First-principles data

Task: estimate the DFT-r2SCAN result for Cs2PbZr3O8 (space group R3m).
Answer: basal-plane hole effective mass 5.0 m_0 and c-axis hole mass mh,c 3.1 m_0

Q: What does DFT-r2SCAN give for the (11-20) face of Sc2In2S (space group R-3m) (slab thickness = 8.7 Å)?
A: The DOS near EF (about ±0.2 eV) is 0.674 states/eV per atom.

Q: What does DFT-HSE06 give for Na2BaTiSe4 (space group I-42m)?
A: The calculated Eg (direct) is 2.53 eV and the calculated band-gap energy (incl. SOC) is 2.51 eV.

Task: estimate the DFT-HSE06 result for CsTl(SH)2 (space group I4/m).
Answer: calculated Eg (direct) 2.83 eV, calculated band-gap energy (incl. SOC) 2.61 eV and calculated minimum direct band gap with spin-orbit coupling 2.61 eV

Q: What does DFT-r2SCAN give for amorphous Zr55Cu30Al10Ni5 alloy (remark: a learned potential made the glass; this method failed its lab check)?
A: The sum of electronic and vibrational thermal conductivities at 300 K is 4.80 W/m-K, the 300 K electronic heat conductivity λe is 4.21 W/m-K and the κ_lat at T = 300 K is 0.58 W/m-K.

Q: What does r2SCAN+rVV10 give for KGaPo2 (space group I4/mcm)?
A: The basal-plane hole effective mass is 0.47 m_0 and the c-axis hole mass mh,c is 0.86 m_0.

Task: estimate the DFT-r2SCAN result for Ni3CuO (space group Pm-3m).
Answer: logarithmic derivative of the magnetic moment with respect to volume 6.06 and bulk modulus (K) 174 GPa

Q: What does BEEF-vdW give for NbNi8 (space group I4/mmm)?
A: The DOS near EF (about ±0.2 eV) is 1.228 states/eV per atom, the near-EF spin polarization is -26.37 % and the largest on-site spin moment is 0.157 μB.